Calculated properties

[rev-vdW-DF2] Ir3MnO8 in R-3m: cell volume V (hexagonal axes, Z = 3) = 421.8 Å³
[LDA] Al2CoCuRu2 in P2/m (remark: doubtful): unit-cell volume (Z = 1) = 72.85 Å³, volume per atom = 12.14 Å³
[LDA] AlAuBr4 in R-3m: unit cell volume (hexagonal axes, Z = 3) = 428.3 Å³, volume per atom = 23.79 Å³
[LDA] nickel: unit cell volume (4 atoms) = 39.96 Å³, volume per atom = 9.989 Å³
[r²SCAN] KI in Fm-3m: unit-cell volume = 357.1 Å³, number of atoms in the cell = 8
[r2SCAN+rVV10] MgCd3S4 in P-43m: unit cell volume (8 atoms) = 195.0 Å³, volume per atom = 24.37 Å³
[r²SCAN] Al3CuNi in P3m1: cell volume (5 atoms) = 69.95 Å³
[r2SCAN+D4] Ca2CdO3 in P-3m1: cell volume V (Z = 1) = 80.23 Å³